Simulation summary

At the r2SCAN+U level, As2Ni2O8Sr (space group #148) shows a square root of the per-axis mean-square displacement (MSD) of Sr at 0 K of 0.052 angstrom, a square root of the per-axis mean-square displacement (MSD) of Ni at 0 K of 0.039 angstrom, a square root of the per-axis mean-square displacement (MSD) of As at 0 K of 0.035 angstrom and a square root of the per-axis mean-square displacement (MSD) of O at 0 K of 0.058 angstrom.